Calculations on InAl₂TiO₆ in No. 33 with r²SCAN+U (remark: the magnetic order is undecided) yield a magnetic moment per formula unit of 1.0 μB.
Calculations on NaBa₂AlO₄ in No. 36 with DFT-r2SCAN yield a total spin moment per formula unit of 0.00 μB.
Calculations on NaMo₂S₄ in No. 166 with DFT-PBEsol yield a M_tot of 0.00 μB per formula unit.
With DFT-r2SCAN, we obtain for Ti₆CrCo₅ in No. 65 a total magnetic moment of 2.98 μB/formula unit.
Calculations on pyrite iridium oxide with DFT-r2SCAN yield a net magnetic moment of 0.6 μB per formula unit.
With DFT-r2SCAN, we obtain for Ca₅Si₂N₆ in No. 15 a net moment of 0.00 μB/formula unit.
With DFT-r2SCAN, we obtain for Sc₁₂C₅S₇ in No. 10 a net magnetic moment per f.u. of 0.00 Bohr magnetons.
Calculations on CeSi in Pnma with optB88-vdW yield a net moment per formula unit of 0.93 μB.
With DFT-r2SCAN, we obtain for Sc₃Bi₂S in No. 164 a total magnetic moment per formula unit of 0.00 μB.
With DFT-r2SCAN, we obtain for LaPt2 in P63/mmc a magnetic moment of 0.00 μB/formula unit.
Calculations on La2ThSnS6 in P21/m with r²SCAN+rVV10 yield a net magnetic moment of 0.00 μB per formula unit.
With r²SCAN+rVV10, we obtain for CsCrSb₂S₇ in No. 5 (remark: another spin order may be lower) a magnetic moment per formula unit of 3.00 μB.
With DFT-PBEsol, we obtain for Ti₂NbVSe₈ in No. 47 (remark: another spin order may be lower) a total magnetic moment per formula unit of 1.02 μB.
With DFT-r2SCAN, we obtain for K2BaBi3MnFe5O15 in P-1 a magnetic moment of 0.00 μB per formula unit.
With DFT-r2SCAN, we obtain for Cu3TeSe2 in Imm2 a total magnetic moment of 0.00 μB per formula unit.
With DFT-r2SCAN, we obtain for GdGaO3 in C2/m (remark: another spin order may be lower) a magnetic moment per formula unit of 7.0 μB.